DFT results

Within GGA-PBEsol, GaScO3 in Cmcm is found to have a unit-cell volume (Z = 4) of 193.5 Å³. CdI2-type tin diselenide was studied in rev-vdW-DF2, where its unit cell volume (Z = 1) equals 78.86 Å³ and its volume per atom equals 26.29 Å³. Within MACE-MPA-0 (machine-learned potential), CoNiSi$_{4}$ (cobalt nickel silicide) in R-3m is found to have a unit cell volume (hexagonal axes) of 236.5 Å³ and a number of formula units Z of 3. Hf$_{2}$N$_{2}$O in I4/mmm was studied in GGA-PBEsol, where its unit cell volume (Z = 2) equals 171.2 Å³ and its volume per atom equals 17.12 Å³. Within GGA-PBE, K$_{2}$TaBiO$_{6}$ (potassium tantalum bismuth oxide) in Fm-3m is found to have a cell volume (Z = 4) of 561.7 Å³. Within PET-OMat-S (machine-learned potential), ReWCr10 in C2/m is found to have a volume of the unit cell (Z = 2) of 296.2 Å³. Mg$_{2}$CdZnS$_{4}$ (magnesium cadmium zinc sulfide) in P-4m2 was studied in GGA-PBEsol, where its unit cell volume equals 177.5 Å³ and its number of formula units Z equals 1. Within r2SCAN+rVV10, chalcopyrite silver aluminum sulfide is found to have a unit cell volume (Z = 4) of 335.0 Å³. B$_{2}$SbP in P-4m2 was studied in PET-MAD-S 1.6+D3(BJ) (machine-learned potential), where its conventional cell volume equals 57.58 Å³, its number of formula units Z equals 1 and its volume per atom equals 14.40 Å³. Within PET-OMAD-S (machine-learned potential), rock-salt indium arsenide is found to have a unit cell volume (Z = 4) of 180.9 Å³. tetragonal B4 Co4 Sm1 in P42/n was studied in r²SCAN, where its unit cell volume (Z = 2) equals 183.6 Å³ and its volume per atom equals 10.20 Å³. Within r²SCAN, MgZn$_{3}$Te$_{4}$ (magnesium zinc telluride) in P-43m is found to have a unit cell volume of 238.6 Å³ and a number of atoms in the cell of 8. perovskite copper selenite in Pnma was studied in r2SCAN+U+rVV10, where its volume of the conventional unit cell (Z = 4) equals 228.4 Å³. aluminum chloride in C2/m was studied in PBE+D3(BJ), where its unit cell volume equals 359.6 Å³, its number of atoms in the cell equals 16 and its volume per atom equals 22.47 Å³. LiAgIn$_{2}$Se$_{4}$ (lithium silver indium selenide) in Ama2 was studied in GGA-PBEsol, where its unit cell volume equals 854.1 Å³ and its number of formula units Z equals 4. yttrium dichloride in C2/m was studied in r2SCAN+D4, where its cell volume V (24 atoms) equals 624.7 Å³.